Simulation summary

Within r2SCAN meta-GGA, Co4RuZr5 [P4/mmm, no. 123] is found to have a unit cell volume of 167.0 Å³ and a number of formula units Z of 1. Ni2Ta11Se8 [Pnnm] was studied in r2SCAN meta-GGA, where its unit cell volume (42 atoms) equals 809.8 Å³. Within r²SCAN+U, CoNi2O8P2 [P21, no. 4] is found to have a unit-cell volume of 282.6 Å³ and a number of formula units Z of 2. Within DFT-LDA, Ba3GeO5 [I4/mcm, no. 140] (remark: doubtful) is found to have a unit cell volume (Z = 4) of 585.1 Å³ and a volume per atom of 16.25 Å³. Within r2SCAN meta-GGA, Al2Au5Y [I4/mmm, no. 139] is found to have a unit-cell volume of 287.9 Å³ and a number of atoms in the cell of 16. Within PBE+D3(BJ), Se6Sn2Ta [P-3m1, no. 164] is found to have a volume of the unit cell (9 atoms) of 216.9 Å³ and a volume per atom of 24.10 Å³. Within r2SCAN meta-GGA, B3BaIr6 [P-6m2, no. 187] is found to have a unit cell volume (10 atoms) of 155.3 Å³. AsCaS3 [R-3, no. 148] was studied in rev-vdW-DF2, where its volume of the conventional unit cell (hexagonal axes) equals 740.0 Å³ and its number of formula units Z equals 6.